First-principles data

an independent-particle absorption spectrum (r2SCAN, shifted to G0W0's gap) predicts that tetragonal MgTi₂Rh₂Sn₂ [I4̄2d, No. 122] (gap: G0W0, wavelength: 589, thickness: 30) has a calculated optical absorption edge minus bandgap of 0.27 eV, a n(589 nm) of 5.53 and an optical anisotropy Δn (589 nm) of 0.160.
an independent-particle absorption spectrum (r2SCAN, shifted to HSE06's gap) predicts that trigonal KSb₃Te₂ [P3̄m1, No. 164] (gap: HSE06, wavelength: 589, thickness: 30) has a calculated optical absorption edge minus bandgap of 0.00 eV, a n(589 nm) of 4.89 and an optical anisotropy Δn (589 nm) of 1.954.
an independent-particle absorption spectrum (r2SCAN, shifted to G0W0's gap) predicts that orthorhombic YTh₂SiN₅ [Pna2₁, No. 33] (gap: G0W0, wavelength: 589, thickness: 500) has a calculated optical absorption edge minus bandgap of 0.18 eV, a n(589 nm) of 2.78 and an optical anisotropy Δn (589 nm) of 0.027.
an independent-particle absorption spectrum (r2SCAN+rVV10, shifted to HSE06's gap) gives monoclinic LiAg₂SbS₃ [Cc, No. 9] (gap: HSE06, wavelength: 589, thickness: 500) a calculated optical absorption edge minus bandgap of 0.46 eV, a variation of the optical absorption onset with polarisation of 0.23 eV, an α at λ = 589 nm of 0.00 per μm, a photovoltaic efficiency limit for an absorber thickness of 500 nm of 7.4 %, a n(589 nm) of 2.93 and an optical anisotropy Δn (589 nm) of 0.227.
an independent-particle absorption spectrum (r2SCAN+rVV10, shifted to HSE06's gap) gives spinel ZnSc₂S₄ (gap: HSE06, wavelength: 589, thickness: 500) a calculated optical absorption edge minus bandgap of 1.16 eV, a variation of the optical absorption onset with polarisation of 0.00 eV, an α at λ = 589 nm of 0.37 per μm and a photovoltaic efficiency limit for an absorber thickness of 500 nm of 12.5 %.
an independent-particle absorption spectrum (r2SCAN+rVV10, shifted to HSE06's gap) predicts that Cs2TeSe2 [Imm2] (gap: HSE06, wavelength: 589, thickness: 500) has a calculated optical absorption edge minus bandgap of 1.20 eV, a variation of the optical absorption onset with polarisation of 0.11 eV, an α at λ = 589 nm of 0.14 per μm, a photovoltaic efficiency limit for an absorber thickness of 500 nm of 8.3 %, a n(589 nm) of 2.92 and an optical anisotropy Δn (589 nm) of 1.339.
an independent-particle absorption spectrum (r2SCAN+rVV10, shifted to HSE06's gap) predicts that rhombohedral Tl₂Ba₂Se₃ [R3̄m, No. 166] (gap: HSE06, wavelength: 589, thickness: 500) has a calculated optical absorption edge minus bandgap of 0.34 eV, a variation of the optical absorption onset with polarisation of 0.23 eV, an α at λ = 589 nm of 0.00 per μm and a photovoltaic efficiency limit for an absorber thickness of 500 nm of 10.7 %.
an independent-particle absorption spectrum (r2SCAN, shifted to HSE06's gap) predicts that orthorhombic Ba₃Ga₂N₄ [Pnna, No. 52] (gap: HSE06, wavelength: 589, thickness: 500) has a calculated optical absorption edge minus bandgap of 0.28 eV, a n(589 nm) of 2.60 and an optical anisotropy Δn (589 nm) of 0.080.
r2SCAN+D4 gives SbSeI [C2/m] (gap: own, wavelength: 589, thickness: 500) a calculated optical absorption edge minus bandgap of 0.29 eV, a calculated Kane energy parameter of the lowest vertical band-to-band transition of 0.00 eV, a variation of the optical absorption onset with polarisation of 0.23 eV, an α at λ = 589 nm of 15.12 per μm, a photovoltaic efficiency limit for an absorber thickness of 500 nm of 22.9 % and a n(589 nm) of 4.43.
an independent-particle absorption spectrum (r2SCAN+U, shifted to HSE06's gap) gives tetragonal Pb₂ZrVO₆ [I4mm, No. 107] (gap: HSE06, wavelength: 589, thickness: 500) a calculated optical absorption edge minus bandgap of 0.16 eV, a variation of the optical absorption onset with polarisation of 0.01 eV, an α at λ = 589 nm of 0.00 per μm, a photovoltaic efficiency limit for an absorber thickness of 500 nm of 1.1 %, a n(589 nm) of 2.36 and an optical anisotropy Δn (589 nm) of 0.056.